tetragonal LaOs2Zn2C (space group P4/mmm)
functional: DFT-LDA
cell volume (6 atoms): 91.50 Å³

trigonal BaNiZnCl6 (space group P312)
functional: r²SCAN
unit cell volume: 234.1 Å³
number of atoms in the cell: 9

tetragonal NaHgBiS4 (space group I-4)
functional: GGA-PBEsol
volume of the conventional unit cell: 413.2 Å³
number of atoms in the cell: 14

monoclinic GaSiO2 (space group P2_1/c)
functional: r²SCAN
volume of the conventional unit cell: 248.3 Å³
number of formula units Z: 4

Pb6SiGeO2 (space group P4/mmm)
functional: SevenNet-l3i5 (machine-learned potential)
unit cell volume: 263.6 Å³
number of formula units Z: 1
volume per atom: 26.36 Å³

LaFeNb2O7Cl (space group P4/mmm)
functional: PET-OMat-S (machine-learned potential)
unit-cell volume: 186.3 Å³
number of formula units Z: 1

orthorhombic LaLu2TaO7 (space group Cmcm)
functional: MACE-MPA-0 (machine-learned potential)
cell volume: 594.4 Å³
number of atoms in the cell: 44

tetragonal Zn4SSe2Te (space group I-42m)
functional: r²SCAN
volume of the unit cell: 371.6 Å³
number of formula units Z: 2